Calculated properties

BaYAuSi3 (#69) by r²SCAN -> ε″ (interband, 0.5 eV) 22, ε″ (interband, 0.75 eV) 14, ε″ (interband, 1 eV) 8.9, ε″ (interband, 1.25 eV) 8.0, ε″ (interband, 1.5 eV) 15, ε″ (interband, 2 eV) 19
Sr2Zn3In4Ga (P-4m2) by r²SCAN -> ε″ (interband, 0.5 eV) 52, ε″ (interband, 0.75 eV) 24, ε″ (interband, 1 eV) 13, ε″ (interband, 1.25 eV) 12, ε″ (interband, 1.5 eV) 23, ε″ (interband, 2 eV) 20
Sc2Ni3RhSi4 (#115) by r²SCAN -> ε″ (interband, 3 eV) 14, ε″ (interband, 5 eV) 7.9
CaPd4Zn8 (#139) by r²SCAN -> ε″ (interband, 0.5 eV) 78, ε″ (interband, 0.75 eV) 35, ε″ (interband, 1 eV) 27, ε″ (interband, 1.25 eV) 20, ε″ (interband, 1.5 eV) 12, ε″ (interband, 2 eV) 7.9
Ca3YAg4 (#123) by r²SCAN -> ε″ (interband, 3 eV) 4.3, ε″ (interband, 5 eV) 3.1
BaCaAg2In2 (#164) by r²SCAN -> ε″ (interband, 0.5 eV) 35, ε″ (interband, 0.75 eV) 25, ε″ (interband, 1 eV) 33, ε″ (interband, 1.25 eV) 22, ε″ (interband, 1.5 eV) 20, ε″ (interband, 2 eV) 12
Ba2RhInN (P4/mmm) by r2SCAN+rVV10 -> ε″ (interband, 3 eV) 6.2, ε″ (interband, 5 eV) 4.1
PrNiGe3 (Cmmm) by r²SCAN -> ε″ (interband, 3 eV) 15, ε″ (interband, 5 eV) 11
ZnIn9Bi2 (#123) by r²SCAN -> ε″ (interband, 0.5 eV) 170, ε″ (interband, 0.75 eV) 118, ε″ (interband, 1 eV) 73, ε″ (interband, 1.25 eV) 61, ε″ (interband, 1.5 eV) 42, ε″ (interband, 2 eV) 21
Ni2Sn5 (#15) by r²SCAN -> ε″ (interband, 0.5 eV) 98, ε″ (interband, 0.75 eV) 74, ε″ (interband, 1 eV) 63, ε″ (interband, 1.25 eV) 51, ε″ (interband, 1.5 eV) 44, ε″ (interband, 2 eV) 33
Y2Ru3PtSi4 (#115) by r²SCAN -> ε″ (interband, 0.5 eV) 49, ε″ (interband, 0.75 eV) 32, ε″ (interband, 1 eV) 32, ε″ (interband, 1.25 eV) 20, ε″ (interband, 1.5 eV) 14, ε″ (interband, 2 eV) 15
HoPd2Si2 (I4/mmm) by r²SCAN -> ε″ (interband, 0.5 eV) 34, ε″ (interband, 0.75 eV) 35, ε″ (interband, 1 eV) 31, ε″ (interband, 1.25 eV) 20, ε″ (interband, 1.5 eV) 14, ε″ (interband, 2 eV) 11
LaRhPtIn2 (P4/nmm) by r²SCAN -> ε″ (interband, 3 eV) 10, ε″ (interband, 5 eV) 5.3
Zr2N (#136) by r²SCAN -> ε″ (interband, 0.5 eV) 23, ε″ (interband, 0.75 eV) 27, ε″ (interband, 1 eV) 26, ε″ (interband, 1.25 eV) 21, ε″ (interband, 1.5 eV) 16, ε″ (interband, 2 eV) 13
NbAuZn2 (#123) by r²SCAN -> ε″ (interband, 3 eV) 15, ε″ (interband, 5 eV) 9.1
Ca2IrGa7 (#115) by r²SCAN -> ε″ (interband, 0.5 eV) 43, ε″ (interband, 0.75 eV) 34, ε″ (interband, 1 eV) 27, ε″ (interband, 1.25 eV) 26, ε″ (interband, 1.5 eV) 17, ε″ (interband, 2 eV) 34
Ag15AuIn4 (#123) by r²SCAN -> ε″ (interband, 3 eV) 4.4, ε″ (interband, 5 eV) 3.4
Ni12Pd2Si7 (#174) by r²SCAN -> ε″ (interband, 3 eV) 9.7, ε″ (interband, 5 eV) 9.0
Ta2NbGe6 (C222) by r²SCAN -> ε″ (interband, 0.5 eV) 40, ε″ (interband, 0.75 eV) 29, ε″ (interband, 1 eV) 29, ε″ (interband, 1.25 eV) 22, ε″ (interband, 1.5 eV) 19, ε″ (interband, 2 eV) 33
LaNiAs (#187) by r²SCAN -> ε″ (interband, 3 eV) 9.4, ε″ (interband, 5 eV) 8.0
half-Heusler HoPtBi by r²SCAN -> ε″ (interband, 3 eV) 15, ε″ (interband, 5 eV) 11
Hf3Ga (#221) by r²SCAN -> ε″ (interband, 3 eV) 16, ε″ (interband, 5 eV) 9.9
Ti3CSbN (#164) by r²SCAN -> ε″ (interband, 0.5 eV) 72, ε″ (interband, 0.75 eV) 53, ε″ (interband, 1 eV) 40, ε″ (interband, 1.25 eV) 35, ε″ (interband, 1.5 eV) 25, ε″ (interband, 2 eV) 13
ScAgZn11 (C2/m) by r²SCAN -> ε″ (interband, 0.5 eV) 84, ε″ (interband, 0.75 eV) 54, ε″ (interband, 1 eV) 43, ε″ (interband, 1.25 eV) 29, ε″ (interband, 1.5 eV) 25, ε″ (interband, 2 eV) 25
Ca8Pt3Au2 (#65) by r²SCAN -> ε″ (interband, 3 eV) 3.9, ε″ (interband, 5 eV) 4.3
Sc3Au2Zn (P4/mmm) by r²SCAN -> ε″ (interband, 0.5 eV) 74, ε″ (interband, 0.75 eV) 35, ε″ (interband, 1 eV) 15, ε″ (interband, 1.25 eV) 13, ε″ (interband, 1.5 eV) 11, ε″ (interband, 2 eV) 8.7
CeNi (#63) by r²SCAN -> ε″ (interband, 3 eV) 18, ε″ (interband, 5 eV) 6.7
BaIr3Si2 (#191) by r²SCAN -> ε″ (interband, 3 eV) 8.4, ε″ (interband, 5 eV) 6.2
Ta3C2 (#164) by r²SCAN -> ε″ (interband, 3 eV) 17, ε″ (interband, 5 eV) 11
LaYMg2 (#123) by r²SCAN -> ε″ (interband, 0.5 eV) 54, ε″ (interband, 0.75 eV) 35, ε″ (interband, 1 eV) 37, ε″ (interband, 1.25 eV) 30, ε″ (interband, 1.5 eV) 28, ε″ (interband, 2 eV) 17
Sc5Mg2Rh2Ag (P4/mbm) by r²SCAN -> ε″ (interband, 3 eV) 10, ε″ (interband, 5 eV) 8.5
CrPtZn2 (#225) by r²SCAN -> ε″ (interband, 3 eV) 15, ε″ (interband, 5 eV) 6.2